DFT results

DFT (r2SCAN) gives anti-Th3P4-type La$_{4}$Sb$_{3}$ a unit cell volume (28 atoms) of 919.5 Å³. MACE-MPA-0 (machine-learned potential) predicts that Ti$_{2}$Ir$_{3}$Pt$_{3}$B$_{2}$ [P4mm] has a unit cell volume of 147.0 Å³, a number of formula units Z of 1 and a volume per atom of 14.70 Å³. r2SCAN+SOC gives CaMg$_{2}$ [P6/mmm] a unit cell volume (3 atoms) of 86.71 Å³ and a volume per atom of 28.90 Å³. DFT (r2SCAN) gives CdZn3O4 [Pm] a unit-cell volume of 103.4 Å³ and a number of formula units Z of 1. GFN1-xTB (tight binding) predicts that B$_{2}$NAs [Pmn2$_{1}$] has a conventional cell volume (8 atoms) of 76.02 Å³. DFT (PBE) gives Ni$_{7}$Ga$_{9}$ [R3] a unit-cell volume (hexagonal axes) of 635.5 Å³ and a number of formula units Z of 3. r2SCAN+D3(BJ) predicts that LuB$_{12}$ [Fm$\bar{3}$m] has a volume of the conventional unit cell of 408.0 Å³ and a number of atoms in the cell of 52. r2SCAN+rVV10 predicts that SrPtIn [Pnma] has a cell volume V (Z = 4) of 289.2 Å³. r2SCAN+rVV10 gives KNbOI4 [C2] a volume of the unit cell of 459.8 Å³ and a number of atoms in the cell of 14. DFT (PBE) predicts that MgSnZnO$_{3}$ [P3m1] has a volume of the conventional unit cell of 180.1 Å³, a number of formula units Z of 2 and a volume per atom of 15.01 Å³. DFT (PBEsol) predicts that Li$_{2}$MgBrCl$_{3}$ [Amm2] has a cell volume of 279.5 Å³ and a number of atoms in the cell of 14. PET-OMat-S (machine-learned potential) predicts that Cu$_{2}$Co$_{3}$Ni$_{3}$ [R$\bar{3}$m] has a volume of the conventional unit cell (hexagonal axes, Z = 3) of 267.2 Å³ and a volume per atom of 11.13 Å³. DFT (r2SCAN) predicts that NaCmGe$_{38}$Se$_{8}$S$_{32}$ [P$\bar{1}$] has a conventional cell volume (80 atoms) of 1748 Å³ and a volume per atom of 21.85 Å³. PET-MAD-S 1.6 (machine-learned potential) gives ZrSe [P6$_{3}$/mmc] a unit cell volume (4 atoms) of 80.82 Å³. hybrid DFT (HSE06) gives Ba3Ga3Ge2SbO14 [P321] a cell volume V of 336.7 Å³, a number of formula units Z of 1 and a volume per atom of 14.64 Å³. DFT (r2SCAN) gives InBiS$_{2}$ [P2$_{1}$/m] a cell volume V of 207.8 Å³ and a number of formula units Z of 2. r2SCAN+rVV10 predicts that RbInBr$_{2}$ [P4/mmm] has a unit cell volume of 149.6 Å³, a number of formula units Z of 1 and a volume per atom of 37.39 Å³. DFT (PBE) gives CdCuW$_{2}$O$_{8}$ [P2] a unit-cell volume (12 atoms) of 147.7 Å³ and a volume per atom of 12.30 Å³. DFT (r2SCAN) gives NbGe$_{2}$ [I4/mmm] a unit cell volume of 97.56 Å³ and a number of formula units Z of 2. r2SCAN+rVV10 predicts that C$_{20}$H$_{22}$O$_{4}$ [C2] has a unit-cell volume (92 atoms) of 811.4 Å³ and a volume per atom of 8.820 Å³. DFT (r2SCAN) gives Hf2Pd4Pt9 [I4/m] a volume of the conventional unit cell of 471.0 Å³, a number of formula units Z of 2 and a volume per atom of 15.70 Å³. HSEsol predicts that Ni$_{4}$PdPt$_{3}$ [I4/mmm] has a conventional cell volume of 210.7 Å³ and a number of formula units Z of 2. DFT (r2SCAN) gives Au6InAl [P4/mmm] a unit cell volume of 140.9 Å³ and a number of atoms in the cell of 8. DFT-LDA gives InAlO$_{3}$ [C2/m] a cell volume V (20 atoms) of 231.1 Å³. r2SCAN+SOC gives CuAuSn [R-3m] a unit cell volume (hexagonal axes, 18 atoms) of 342.0 Å³. DFT (r2SCAN) predicts that Sc$_{3}$Pt$_{2}$In [P4/mmm] has a unit cell volume (Z = 1) of 116.2 Å³. DFT (PBEsol) gives Ga5N2P3 [R3m] a conventional cell volume (hexagonal axes) of 493.2 Å³, a number of formula units Z of 3 and a volume per atom of 16.44 Å³. DFT (r2SCAN) predicts that zinc-blende HgSe [F-43m] has a unit-cell volume (8 atoms) of 237.5 Å³. DFT (r2SCAN) predicts that antifluorite Mg$_{2}$Ge [Fm$\bar{3}$m] has a volume of the conventional unit cell (12 atoms) of 258.1 Å³ and a volume per atom of 21.51 Å³. hybrid DFT (HSE06) predicts that Lu$_{2}$S$_{3}$ [Pnma] has a cell volume V of 409.2 Å³ and a number of formula units Z of 4. SevenNet-0 (machine-learned potential) gives MnN [Fm$\bar{3}$m] (remark: not the ground state) a volume of the unit cell (Z = 4) of 70.13 Å³. DFT (r2SCAN) gives GdScO$_{3}$ [Pnma] a unit cell volume (Z = 4) of 250.0 Å³.